Calculated properties

HSE06 gives a La vacancy defect (Vac_La) in Ba2LaTaO6 (P21/c, No. 14) a (+2/+3) CTL above the VBM of 1.19 eV, a (+2/+3) CTL below the CBM of 3.90 eV, a (-3/0) CTL above the VBM of 1.36 eV and a (-3/0) CTL below the CBM of 3.73 eV.
HSE06 gives Cu3(AsO4)2 (P-1) an electronic part of the relative permittivity (εel) of 3.58, an optical index n of 1.89, a birefringence magnitude of 0.184, a reflectance in the transparent region below the gap of 0.095 and an electronic polarizability of 17.0 Å³ per formula unit. Experimentally, Cu3(AsO4)2 (lammerite, P21/c) has a refractive index of 1.9 (at 589 nm).
r2SCAN+U gives Ba3BiFe2O8 (P-3m1, No. 164) a maximum spin moment within an atomic sphere of 3.54 μ_B.
r2SCAN gives MnPt5Cu2 (I4/mmm, No. 139) a shortest Pt–Cu bond length of 2.63 angstrom, a shortest Mn–Pt bond length of 2.76 angstrom and a closest Pt–Pt contact distance of 2.76 angstrom.
r2SCAN gives RbTi5Se8 (C2/m) a net magnetization of 0.00 μ_B/atom.
r2SCAN + spin-orbit coupling predicts that holes in HgZn3S4 (P-43m) has a (S²σ/τ)_max at T = 300 K of 19 ×10¹⁰ W/(m K² s), a (S²σ/τ)_max at T = 600 K of 52 ×10¹⁰ W/(m K² s) and a (S²σ/τ)_max at T = 900 K of 89 ×10¹⁰ W/(m K² s).
HSE06 predicts that Pb4O2SCl2 (C2/m, No. 12) has a calculated smallest direct gap of 2.41 eV, a calculated energy gap including spin-orbit interaction of 2.08 eV and a calculated spin-orbit-corrected direct band-gap energy of 2.16 eV.
r2SCAN gives the (011) surface of Na6LiAl3Ge2O12 (P1) a surface energy of 1.12 J/m^2.